Calculated properties

| Compound | Symmetry | Theory | Carbon adsorption energy calculated with the RPBE functional [eV] |
|---|---|---|---|
| CuGa$_2$AsTe$_2$(001) surface | No. 119 | RPBE | 5.14 |